Computed values

GaAl4Sb5 [Imm2] by r2SCAN+rVV10 -> lattice thermal conductivity along a at 300 K by the Boltzmann equation in r2SCAN 41.83 W/(m K), lattice thermal conductivity along b at 300 K by the Boltzmann equation in r2SCAN 32.62 W/(m K), lattice thermal conductivity along c at 300 K by the Boltzmann equation in r2SCAN 36.63 W/(m K), free path beyond which half of the heat is carried at 300 K by the Boltzmann equation in r2SCAN 757.1 nm, mean lattice thermal conductivity with one isotope of each element at 300 K by the Boltzmann equation in r2SCAN 37.75 W/(m K), share of the heat-carrying phonons' scattering that is by four-phonon collisions at 300 K by the Boltzmann equation in r2SCAN 16.5 %
beta-NaFeO2-type ZnGeN2 by DFT-r2SCAN -> lattice thermal conductivity along a at 300 K by the Boltzmann equation in r2SCAN 61.88 W/(m K), lattice thermal conductivity along b at 300 K by the Boltzmann equation in r2SCAN 63.81 W/(m K), lattice thermal conductivity along c at 300 K by the Boltzmann equation in r2SCAN 66.16 W/(m K), free path beyond which half of the heat is carried at 300 K by the Boltzmann equation in r2SCAN 466.9 nm, mean lattice thermal conductivity with one isotope of each element at 300 K by the Boltzmann equation in r2SCAN 69.02 W/(m K), share of the heat-carrying phonons' scattering that is by four-phonon collisions at 300 K by the Boltzmann equation in r2SCAN 3.8 %
ZnTbSbO [P4/nmm, No. 129] by DFT-r2SCAN -> lattice thermal conductivity along a at 300 K by the Boltzmann equation in r2SCAN 3.26 W/(m K), lattice thermal conductivity along b at 300 K by the Boltzmann equation in r2SCAN 3.26 W/(m K), lattice thermal conductivity along c at 300 K by the Boltzmann equation in r2SCAN 1.53 W/(m K), free path beyond which half of the heat is carried at 300 K by the Boltzmann equation in r2SCAN 6.5 nm, mean lattice thermal conductivity with one isotope of each element at 300 K by the Boltzmann equation in r2SCAN 2.69 W/(m K), share of the heat-carrying phonons' scattering that is by four-phonon collisions at 300 K by the Boltzmann equation in r2SCAN 14.1 %
Na2CsP [Pmmn, No. 59] by DFT-r2SCAN -> lattice thermal conductivity along a at 300 K by the Boltzmann equation in r2SCAN 1.58 W/(m K), lattice thermal conductivity along b at 300 K by the Boltzmann equation in r2SCAN 1.08 W/(m K), lattice thermal conductivity along c at 300 K by the Boltzmann equation in r2SCAN 0.70 W/(m K), free path beyond which half of the heat is carried at 300 K by the Boltzmann equation in r2SCAN 13.5 nm, mean lattice thermal conductivity with one isotope of each element at 300 K by the Boltzmann equation in r2SCAN 1.12 W/(m K), share of the heat-carrying phonons' scattering that is by four-phonon collisions at 300 K by the Boltzmann equation in r2SCAN 13.0 %
beta-InSe [P63/mmc] by r2SCAN+rVV10 -> lattice thermal conductivity along a at 300 K by the Boltzmann equation in r2SCAN 12.11 W/(m K), lattice thermal conductivity along b at 300 K by the Boltzmann equation in r2SCAN 12.11 W/(m K), lattice thermal conductivity along c at 300 K by the Boltzmann equation in r2SCAN 1.68 W/(m K), free path beyond which half of the heat is carried at 300 K by the Boltzmann equation in r2SCAN 98.6 nm, mean lattice thermal conductivity with one isotope of each element at 300 K by the Boltzmann equation in r2SCAN 8.80 W/(m K), share of the heat-carrying phonons' scattering that is by four-phonon collisions at 300 K by the Boltzmann equation in r2SCAN 16.0 % [measured: InSe (γ, R3m): thermal conductivity = 10.42 W/(m K) (in the basal plane), thermal conductivity = 1.74 W/(m K) (along c)]
antiperovskite TlEr3C [Pm-3m, No. 221] by DFT-r2SCAN (remark: without scattering by electrons; metallic, and in good metals electrons carry most of the heat; the lattice part leaves out scattering by electrons, so may be too high) -> lattice thermal conductivity along a at 300 K by the Boltzmann equation in r2SCAN 5.26 W/(m K), lattice thermal conductivity along b at 300 K by the Boltzmann equation in r2SCAN 5.26 W/(m K), lattice thermal conductivity along c at 300 K by the Boltzmann equation in r2SCAN 5.26 W/(m K), mean lattice thermal conductivity with one isotope of each element at 300 K by the Boltzmann equation in r2SCAN 5.30 W/(m K), lattice thermal conductivity in its best direction at 300 K by the Boltzmann equation in r2SCAN 5.26 W/(m K)
wollastonite (CaSiO3) [P-1, No. 2] by DFT-r2SCAN -> lattice thermal conductivity along a at 300 K by the Boltzmann equation in r2SCAN 4.46 W/(m K), lattice thermal conductivity along b at 300 K by the Boltzmann equation in r2SCAN 5.73 W/(m K), lattice thermal conductivity along c at 300 K by the Boltzmann equation in r2SCAN 3.65 W/(m K), free path beyond which half of the heat is carried at 300 K by the Boltzmann equation in r2SCAN 38.5 nm, mean lattice thermal conductivity with one isotope of each element at 300 K by the Boltzmann equation in r2SCAN 4.64 W/(m K), share of the heat-carrying phonons' scattering that is by four-phonon collisions at 300 K by the Boltzmann equation in r2SCAN 9.3 % [measured: thermal conductivity = 2.5 W/(m K) (wollastonite), thermal conductivity = 4.03 W/(m K) (wollastonite, polycrystal, 298 K, average over crystal orientations)]
Gd2Cl3 [C2/m, No. 12] by DFT-r2SCAN (remark: without scattering by spins) -> lattice thermal conductivity along a at 300 K by the Boltzmann equation in r2SCAN 1.52 W/(m K), lattice thermal conductivity along b at 300 K by the Boltzmann equation in r2SCAN 4.84 W/(m K), lattice thermal conductivity along c at 300 K by the Boltzmann equation in r2SCAN 1.70 W/(m K), mean lattice thermal conductivity with one isotope of each element at 300 K by the Boltzmann equation in r2SCAN 2.97 W/(m K), lattice thermal conductivity in its best direction at 300 K by the Boltzmann equation in r2SCAN 4.84 W/(m K)